Computed values

compound	space group	theory	absorption of a small sphere in water (400 to 700 nm) [μm²/μm³]	absorption of a small sphere in water (700 to 1350 nm) [μm²/μm³]
PuGa<sub>4</sub>	Imma	DFT-r2SCAN	9.3	2.7
Cs<sub>4</sub>PtH<sub>6</sub>	Im-3m	r²SCAN+rVV10	7.9	19
Sc<sub>3</sub>Ir<sub>4</sub>Zn	P4/mmm	DFT-r2SCAN	19	4.7
Nb<sub>2</sub>P	Pnma	DFT-r2SCAN	13	4.5
Sr2Ir4ZnGa3	P-4m2	DFT-r2SCAN	16	5.3
La<sub>3</sub>RhGa	C2/m	DFT-r2SCAN	16	5.1
palladium copper gallium arsenide Pd₄CuGaAs	P4/mmm, #123	DFT-r2SCAN	19	5.5
Pd<sub>4</sub>PtAu<sub>4</sub>	I4/mmm	DFT-r2SCAN	20	4.0
BaAuGa<sub>2</sub>Sn	I4mm	DFT-r2SCAN	15	5.8
AgGa<sub>4</sub>	Cmcm	DFT-r2SCAN	7.2	2.9
Ta<sub>3</sub>Mo<sub>2</sub>Ir	P4/mmm	DFT-r2SCAN	11	3.1
Au2Sb	C2/m	DFT-r2SCAN	13	3.3
VFe<sub>2</sub>Pd	P4/mmm	DFT-r2SCAN	8.8	3.5
Ca<sub>8</sub>Pd<sub>2</sub>Bi	C2/m	DFT-r2SCAN	34	7.3
fluorite-type praseodymium dihydride	-	DFT-r2SCAN	14	23
Hf<sub>3</sub>Al<sub>3</sub>N	Fd-3m	DFT-r2SCAN	13	6.0
Y<sub>4</sub>Ag<sub>3</sub>Au<sub>2</sub>	P-3m1	DFT-r2SCAN	30	5.1
ZrCoIrSn	F-43m	DFT-r2SCAN	6.3	0.82
CaRu2GeSi	I4mm	DFT-r2SCAN	17	6.5
BaPt<sub>2</sub>Ge<sub>2</sub>	I4/mmm	DFT-r2SCAN	27	4.8
Y2TiMnSi2	P-4m2	DFT-r2SCAN	15	5.4
SrHfP2	R3m	DFT-r2SCAN	16	3.8
MgRh<sub>2</sub>P<sub>2</sub>	I4/mmm	DFT-r2SCAN	16	5.7
Mg<sub>5</sub>CuIn<sub>4</sub>	P4/mmm	DFT-r2SCAN	7.1	1.6
MnNiIrGa	I-4m2	DFT-r2SCAN	12	3.1
Li<sub>2</sub>CaMg<sub>10</sub>	Fmmm	DFT-r2SCAN	12	2.4
Y<sub>3</sub>PtGa<sub>3</sub>Sn<sub>2</sub>	P-62m	DFT-r2SCAN	12	4.4
Zr<sub>4</sub>CSb<sub>2</sub>As	P-3m1	DFT-r2SCAN	15	5.1
CaRhAg	Imma	DFT-r2SCAN	20	4.8
Rh18Zn11B8	P4/mbm	DFT-r2SCAN	18	6.2
Ba<sub>2</sub>Au<sub>3</sub>Sn	Imm2	DFT-r2SCAN	26	8.7
SrNiAsH	P4/nmm	DFT-r2SCAN	19	13